DFT results

1. CdBr2 (space group R-3m), at 300 K: r2SCAN+rVV10 median free path (heat carriers) 13 nm, median speed (heat carriers) 1.6 km/s, median lifetime (heat carriers) 7.5 ps
2. Mn2ZnC (space group P63/mmc), N substituting for C, 12.5% N: DFT-r2SCAN density of states within about 0.4 eV of the Fermi level 0.388 states/eV per atom, spin polarisation near the Fermi level -35.34 %, net spin moment of the cell 36.58 μB, largest spin moment on one atom 2.568 μB
3. SnInCo (space group Fddd): DFT-r2SCAN field gradient Vzz (Co) 2.42 ×10²¹ V/m², field gradient's asymmetry (Co) 0.35, quadrupole coupling size (Co) 24.5 MHz, highest NQR line (Co) 5.19 MHz, field gradient Vzz (In) -16.8 ×10²¹ V/m², field gradient's asymmetry (In) 1
4. ZnSeO3 (space group P21/c): DFT-r2SCAN bulk modulus 50 GPa
5. TaRuPtPd (space group Pmmm): DFT-r2SCAN (remark: doubtful: differences from other cells or methods may come from unequal k-meshes, smearings or other settings) lowest optical phonon at the zone centre (negative if imaginary) 96.46 cm⁻¹
6. wolframite-type InVO4 (space group P2/c), (010) surface, ending in 2 O over In: DFT-r2SCAN surface energy 0.70 J/m²
7. Ir2MnLa2 (space group Immm): DFT-r2SCAN net magnetic moment 0.00 μB per atom
8. cubic PbSe(100)/rhombohedral Ca2PI(10-14) interface: r2SCAN+rVV10 work of separation 0.990 J/m², shortest distance across 2.80 Å, interface dipole 0.569 eV
9. ordered Cd0.5Zn0.5S0.25Se0.75 (space group Amm2): DFT (LDA) volume 23.7 Å³ per atom
10. CdBaH4F8 (space group F222): EV93 mean electron effective mass 0.68 electron masses
11. FeCoBrCl4 (space group C2/m): DFT-HSE06 computed band gap 2.30 eV
12. GdBiBr6 (space group C2): r2SCAN+rVV10 site moments (Gd) 6.97 μB
13. AgCuZrSe3 (space group P21/m): r2SCAN shifted to the HSE06 gap refractive index at long wavelengths 3.22, electronic permittivity 10.4, refractive index at 589 nm 4.08, birefringence at long wavelengths 0.348, birefringence at 589 nm 0.282, onset of direct absorption at 1 per μm 1.34 eV
14. RhNiS4 (space group P21/c): r2SCAN with spin–orbit coupling orbital moments (spins along b, Ni) 0.055 μB
15. ordered Rb0.5Na0.5ZnSb (space group P-3m1): PET-OMat-S (machine-learned potential) bulk modulus 24 GPa
16. Mn12SiP3 (space group P1): DFT-r2SCAN net magnetic moment 0.00 μB per atom
17. Ge38As21Se41 glass: r2SCAN+rVV10 (remark: a learned potential made the glass) density 4.73 g/cm³
18. Li3NbO4 (space group Pmn21), at 300 K: DFT-r2SCAN lattice thermal conductivity within one 100 nm grain (a) 7.7 W/(m K), lattice thermal conductivity within one 100 nm grain (b) 5.9 W/(m K), lattice thermal conductivity within one 100 nm grain (c) 10 W/(m K)
19. Bi2TbO4Br (space group P4/mmm), F dopant on an O site (FO): r2SCAN with HSE06 band edges (remark: 4f levels left out) transition level above valence band (+1/0) 2.27 eV, transition level below conduction band (+1/0) 0.01 eV
20. RhScSi2 (space group Pnma): r2SCAN with spin–orbit coupling (remark: The undoped crystal's own electrons and holes change the coefficient by 10 μV/K or more up to 10²¹ per cm³ at 300 K, up to 10²¹ at 600 K and up to 10²¹ at 900 K, and the second set's often at heavier doping and lower temperature too. Those values hang on the overlap, and on giving electrons and holes the same relaxation time. HSE06 gives these bands no gap) undoped conductivity over relaxation time (300 K) 120 ×10¹⁸ per Ω m s, undoped conductivity over relaxation time (600 K) 120 ×10¹⁸ per Ω m s, undoped conductivity over relaxation time (900 K) 120 ×10¹⁸ per Ω m s
21. Al9Cu4Sc11 (space group Cmmm): DFT-r2SCAN width of hyperbolic range 0.00 eV, mean interband ε2 from 800 to 2500 nm 35
22. Al4SrBa2Na2F20 (space group P21/c): DFT-r2SCAN electron mass (at 6° from a) 0.54 m_e, electron mass (at 6° from the normal to the ab plane) 0.58 m_e, electron mass (along b) 0.65 m_e
23. Ca2PdPt2 (space group Immm): DFT-r2SCAN interband ε2 (3 eV) 11, interband ε2 (5 eV) 6.7
24. In2YCsI4Br2 (space group P1), uniaxial [001] strain of +1%: DFT-PBEsol lowest optical phonon at the zone centre (negative if imaginary) 24.27 cm⁻¹, mean electronic relative permittivity 4.441, long-wavelength refractive index (mean over directions) 2.107
25. PdPt2Te4 (space group C2/m): DFT-r2SCAN nearest neighbours (Pt–Te) 2.70 Å, nearest neighbours (Pd–Te) 2.79 Å
26. ordered SrPt2Ge0.5Si1.5 (space group P-4m2): DFT-r2SCAN permittivity at 633 nm (ε1) -12, permittivity at 633 nm (ε2) 13
27. Mo4K5O14F (space group C2/c): DFT-r2SCAN electron density of states mass 7.2 m_e, effective density of conduction states at 300 K 4.8e+20 per cm³, distance to the next conduction band 0.00 eV, hole mass 18 m_e, hole density of states mass 11 m_e, effective density of valence states at 300 K 9.2e+20 per cm³
28. HfLiRbS3 (space group Cmcm): DFT-r2SCAN electron mass (along c) 0.32 m_e, electron mass (along a) 0.49 m_e
29. Ta8NiC4S8 (space group R-3m): DFT-r2SCAN net magnetic moment 0.08 μB per atom
30. Ru3Cu3NbTa (space group P4mm), same cell size and shape as TaNbCu3Al3: DFT-r2SCAN density of states within about 0.2 eV of the Fermi level 0.734 states/eV per atom
31. C15H17ClN2O (space group P-1): r2SCAN+rVV10 field gradient Vzz (O) -14.0 ×10²¹ V/m², field gradient's asymmetry (O) 0.81, quadrupole coupling size (O) 8.68 MHz, highest NQR line (O) 2.37 MHz, field gradient Vzz (Cl) -1.67 ×10²¹ V/m², field gradient's asymmetry (Cl) 0.65
32. NiCoRu6Mo4 (space group Cm): DFT-PBEsol density of states within about 0.4 eV of the Fermi level 1.028 states/eV per atom